DFT results

compound	symmetry	case	theory	S (900 K, doping 1e+18 cm⁻³) [μV/K]	S (900 K, doping 1e+19 cm⁻³) [μV/K]	S (900 K, doping 1e+20 cm⁻³) [μV/K]	S (900 K, doping 1e+21 cm⁻³) [μV/K]
YScF6	Fm-3m	CB electrons	HSE06 + SOC	-845	-647	-448	-250